DFT results

Compound, Symmetry, Theory, Result
F7NbRb2, C2/c, r2SCAN meta-GGA, cell volume V (Z = 4) 685.2 Å³
Li3BaHoO4, Pnma, r2SCAN meta-GGA, unit cell volume (Z = 4) 440.3 Å³
P2Rh3SiTi3, P-62m, r²SCAN+rVV10, unit cell volume (Z = 1) 124.0 Å³
Cl8H2OsRb, P-1, r²SCAN+rVV10, unit cell volume (12 atoms) 279.0 Å³
BiMnAlO5, Pbam, r²SCAN+U, unit-cell volume (32 atoms) 355.8 Å³
ordered Ba0.125Ca0.875, Fm-3m, r2SCAN meta-GGA, volume of the conventional unit cell 1472 Å³; number of atoms in the cell 32
BiNaS2, Pm, r²SCAN+rVV10, conventional cell volume 94.54 Å³; number of atoms in the cell 4
As2Cd2PSbSn2, C2, PET-OMAD-S (machine-learned potential), unit cell volume 457.7 Å³; number of formula units Z 2
Mg3O6Te, R3, r²SCAN+rVV10, "volume of the unit cell (hexagonal axes, Z = 3) 315.0 Å³"
AgIr6Ni, P-6m2, DFT (PBEsol), cell volume V 112.3 Å³; number of atoms in the cell 8; volume per atom 14.04 Å³
AlPd5, Pmmn, r2SCAN meta-GGA, volume of the unit cell 175.6 Å³; number of atoms in the cell 12
CdCl2OPb, C2/m, HSE06 hybrid DFT, unit cell volume 453.8 Å³; number of atoms in the cell 20